When Au4MnZn3 [P4/mmm, No. 123] is calculated with MACE-MPA-0 (machine-learned potential) (remark: not the ground state), the unit cell volume is 130.6 Å³ and the number of atoms in the cell is 8. When AlCo2LaO5 [P-1, No. 2] is calculated with HSE06 hybrid DFT, the unit cell volume is 567.5 Å³ and the number of atoms in the cell is 54.